## HgSn8 (Pmm2)
r2SCAN+rVV10 results
unit cell volume: 901.8 Å³
number of atoms in the cell: 27

## TaSiC2 (P3m1)
PET-MAD-S 1.6 (machine-learned potential) results
unit cell volume (Z = 2): 97.95 Å³